Calculated properties

Crystal  Space group  System  Theory  Remark  net magnetic moment μ [μB/atom]
BaLaFe2ON3  C2/m  -  r²SCAN  -  0.00
U5Si2B4  #71  -  r²SCAN  -  0.68
Ba2Sr2Nb2O9  #164  -  r2SCANh  -  0.00
KLiO  #129  -  r²SCAN  -  0.00
Be4MoO3N2  P3m1  -  r²SCAN  -  0.00
CaPtSb2  P4/nmm  -  r²SCAN  -  0.00
AgMgInBr6  P312  -  optB86b-vdW  -  0.00
CaEuZr2O6  #26  -  r²SCAN  -  0.00
CdSe2O5  C2/c  -  r²SCAN  -  0.00
RuOF3  #36  -  r2SCAN+rVV10  -  0.00
Ba(BF4)2  #87  -  r2SCAN+rVV10  -  0.00
Pb4CdO4I2  #12  -  r2SCAN+rVV10  -  0.00
LiMgCd  #63  -  r²SCAN  -  0.00
MnAl2O4 spinel  #227  -  r2SCAN+U+rVV10  -  0.00
BiCl3  #163  -  r2SCAN+D4  -  0.00
Tl3In2Cl7  P-1  -  optB86b-vdW  -  0.00
Fe2Co2NiPd  #156  periodic 1/1 multilayer  r²SCAN  -  1.73
Hg3Te2I2  #199  -  r2SCAN+rVV10  -  0.00
ZnZrTe  P4/nmm  -  r2SCAN+rVV10  the magnetic order is undecided  0.13
Ni5GaAs  #123  -  r²SCAN  -  0.00
Li2SeCl6  #149  -  r2SCAN+rVV10  -  0.00
Cs2NbOCl4F  #107  -  r2SCANh  -  0.00
PbInSeBr  #160  -  r2SCAN+rVV10  -  0.00
PaAl2  #194  -  r²SCAN  the magnetic order is undecided  0.25